Simulation summary

PbSrSn2O6 (space group P-6m2)
functional: PET-OMat-S (machine-learned potential)
cell volume V (Z = 1): 157.6 Å³

Lu2Hf2O5Se2 (space group I4/mmm)
functional: PBEsol
cell volume V (Z = 2): 362.9 Å³

GaAl4N5 (space group I4/m)
functional: SevenNet-l3i5 (machine-learned potential)
cell volume V: 173.0 Å³
number of formula units Z: 2
volume per atom: 8.651 Å³

InAlSe2 (space group C2/c)
functional: MACE-MPA-0 (machine-learned potential)
cell volume V: 455.0 Å³
number of formula units Z: 4

Hf4Ni3Ir (space group Pmm2)
functional: r2SCAN
cell volume V: 132.6 Å³
number of atoms in the cell: 8

ScGaO3 (space group P63/mmc)
functional: LDA
cell volume V: 106.3 Å³
number of atoms in the cell: 10

Th3Si2 (space group P4/mbm)
functional: AM05
cell volume V: 246.7 Å³
number of atoms in the cell: 10
volume per atom: 24.67 Å³

WPdPt14 (space group P4/mmm)
functional: r2SCAN
cell volume V (Z = 1): 244.0 Å³

Hf6BiSb (space group P-6m2)
functional: PBE
cell volume V: 177.4 Å³
number of formula units Z: 1

Au3Al (space group P4/mmm)
functional: PET-MAD-S 1.6 (machine-learned potential)
cell volume V (Z = 1): 67.65 Å³

YRhPO (space group P4/nmm)
functional: PBEsol
cell volume V (8 atoms): 120.9 Å³

Sr3NiO5 (space group Pnnm)
functional: r²SCAN+U
cell volume V: 496.1 Å³
number of formula units Z: 4

TcNi2B2 (space group C2/m)
functional: r2SCAN
cell volume V (Z = 4): 184.0 Å³

NbHgI4 (space group C2/m)
functional: HSE06+D3(BJ)
cell volume V (Z = 2): 404.8 Å³

platinum (Pt)
functional: PBEsol
cell volume V: 60.05 Å³
number of atoms in the cell: 4

BaGa5Si3 (space group Cm)
functional: r2SCAN
cell volume V: 761.4 Å³
number of atoms in the cell: 36
volume per atom: 21.15 Å³

Cu2MgSnTe4 (space group I-42m)
functional: r2SCAN
cell volume V: 480.0 Å³
number of formula units Z: 2

Rh3Hg2Sb (space group P-3m1)
functional: SevenNet-l3i5 (machine-learned potential)
cell volume V (Z = 1): 104.4 Å³

Ga2NAs (space group Pmn21)
functional: optB88-vdW
cell volume V (8 atoms): 137.9 Å³
volume per atom: 17.24 Å³

copper (Cu)
functional: PBE
cell volume V (4 atoms): 48.26 Å³

LiMo10N12 (space group P-31m)
functional: r2SCAN
cell volume V: 231.6 Å³
number of atoms in the cell: 23
volume per atom: 10.07 Å³

Al4AsBi3 (space group Pmm2)
functional: SevenNet-l3i5 (machine-learned potential)
cell volume V (Z = 1): 249.6 Å³
volume per atom: 31.20 Å³

NaBaPt (space group P63/mmc)
functional: PBE
cell volume V: 175.0 Å³
number of formula units Z: 2

Ta13W3 (space group Amm2)
functional: r2SCAN
cell volume V: 562.9 Å³
number of formula units Z: 2

ZnF2 (space group Pbcn)
functional: r²SCAN+U
cell volume V: 136.0 Å³
number of atoms in the cell: 12
volume per atom: 11.33 Å³

zinc-blende SiGe
functional: optB88-vdW
cell volume V: 176.8 Å³
number of atoms in the cell: 8

RbScCl3 (space group P63/mmc)
functional: PBE
cell volume V (Z = 2): 286.1 Å³

LiPbP3O9 (space group P-1)
functional: r²SCANh
cell volume V: 354.5 Å³
number of formula units Z: 2

KBaFe3CoAs4 (space group Ccc2)
functional: r2SCAN
cell volume V (40 atoms): 843.2 Å³
volume per atom: 21.08 Å³

Mg2HgZn2S5 (space group R3m)
functional: AM05
cell volume V (hexagonal axes): 655.0 Å³
number of formula units Z: 3

Ti10Ga3Sb3 (space group Fmm2)
functional: r2SCAN
cell volume V: 1107 Å³
number of formula units Z: 4
volume per atom: 17.29 Å³

Ga3AlAs4 (space group Cm)
functional: PBE
cell volume V: 382.2 Å³
number of atoms in the cell: 16
volume per atom: 23.89 Å³